compound; space group; method; conventional cell volume (hexagonal axes, 15 atoms) [Å³]
Fe2Co2Ga; R-3m; r2SCAN; 175.5